{"formula": "a-La2O3", "case": "H(i) center, mean value for the sites sampled", "xc": "HSE06", "remark": "this method missed its lab check; a learned potential made the glass", "E_t − E_V, vertical transition 0 → +1 [eV]": 2.95, "E_c − E_vert(0→+1) [eV]": 1.80, "E_t − E_V, vertical transition -1 → 0 [eV]": 0.13, "E_c − E_vert(-1→0) [eV]": 4.66}
{"formula": "Ag4Te3Se2", "sg": "C2/m, no. 12", "xc": "r2SCAN+rVV10", "interband part of Im ε(ω) at a photon energy of 0.5 eV": 34, "interband part of Im ε(ω) at a photon energy of 0.75 eV": 22, "interband part of Im ε(ω) at a photon energy of 1 eV": 19, "interband part of Im ε(ω) at a photon energy of 1.25 eV": 14, "interband part of Im ε(ω) at a photon energy of 1.5 eV": 12, "interband part of Im ε(ω) at a photon energy of 2 eV": 14}
{"formula": "WRu4Al3", "sg": "I4/mmm, no. 139", "xc": "r2SCAN", "absorption cross section per unit volume of a small sphere in water from 400 to 700 nm [μm²/μm³]": 7.0, "absorption cross section per unit volume of a small sphere in water from 700 to 1350 nm [μm²/μm³]": 3.5}
{"formula": "HfZrTiRh", "sg": "Imm2, no. 44", "xc": "r2SCAN", "second-order elastic constant C44 [GPa]": 66.8, "second-order elastic constant C55 [GPa]": 47.0, "second-order elastic constant C66 [GPa]": 49.6}
{"formula": "LaCuSb", "sg": "P-6m2", "xc": "r2SCAN", "n(Sb 5s) per atom summed over filled states": 1.5, "occupied Sb 5s band centre relative to E_F [eV]": -10.03, "n(Sb 5p) per atom summed over filled states": 3.8, "occupied Sb 5p band centre relative to E_F [eV]": -3.15}
{"formula": "Sr2SiO4", "sg": "I4/mmm", "xc": "r2SCAN", "atomic volume [A^3/atom]": 12.0}
{"formula": "ScPdAgZn", "sg": "F-43m, no. 216", "xc": "r2SCAN", "R at λ = 450 nm [%]": 34, "R at λ = 550 nm [%]": 33, "R at λ = 633 nm [%]": 67, "R at λ = 650 nm [%]": 73}
{"formula": "Cu3TaTe3Se", "sg": "R3m, no. 160", "xc": "GW (G0W0 from r2SCAN)", "quasiparticle weight at the valence band maximum": 0.75, "renormalisation factor Z at the conduction-band minimum": 0.75}
{"formula": "copper(I) telluride(001) surface", "sg": "C2/m, no. 12", "xc": "r2SCAN", "surface formation energy [J/m²]": 0.05}
{"formula": "ScCo4Zn8", "sg": "I4/mmm, no. 139", "xc": "r2SCAN", "average Bader charge of Sc [e]": 1.61, "average Bader charge of Co [e]": -0.31, "average Bader charge of Zn [e]": -0.05}
{"formula": "hafnium oxysulfide", "sg": "P213, no. 198", "xc": "the study of doping limits (r2SCAN, against HSE06's band edges)", "depth of the n-type pinning level below the bottom of the conduction band [eV]": 0.01, "p-type doping limit above the VBM [eV]": 0.56}
{"formula": "ScRuZn5", "sg": "P4/mmm, no. 123", "case": "+2.4% (001) biaxial strain", "xc": "PBEsol+DMFT", "maximum dynamically screened moment of a d shell in the paramagnetic state [μB]": 0.111, "maximum short-time (τ = 0) d-shell moment [μB]": 1.310, "m*/m_band": 1.057}
{"formula": "Sc2In3PuTe6", "sg": "C2/m, no. 12", "xc": "r2SCAN+rVV10", "largest sphere-integrated spin magnetic moment [μB]": 5.04}
{"formula": "AgBi5Nb4O18", "sg": "Cm", "xc": "HSE06", "calculated direct gap E_g^dir [eV]": 3.83, "calculated band gap with SOC [eV]": 3.33, "calculated lowest direct bandgap including spin-orbit interaction [eV]": 3.53}
{"formula": "ordered CdSe0.75S0.25", "sg": "Pmn21, no. 31", "xc": "r2SCAN+rVV10 and r2SCAN", "remark": "signs depend on the cell's orientation", "piezoelectric charge coefficient d15 [pC/N]": 13.1, "piezoelectric charge coefficient d24 [pC/N]": 13.3, "piezoelectric charge coefficient d31 [pC/N]": 4.5, "piezoelectric charge coefficient d32 [pC/N]": 4.6, "piezoelectric charge coefficient d33 [pC/N]": -8.6}
{"formula": "Co2PdSi2", "sg": "P3m1, no. 156", "case": "using the Co2NiSi2 cell parameters", "xc": "PBEsol+DMFT", "calculated band gap [eV]": 0.00}